Calculated properties

[PBEsol] AgCuPt2Mn4 in C222, no. 21 (remark: not the ground state): volume of the conventional unit cell = 225.2 Å³, number of formula units Z = 2, volume per atom = 14.08 Å³
[r²SCAN+U] alpha-Cr2SrO4: volume of the conventional unit cell = 351.4 Å³, number of atoms in the cell = 28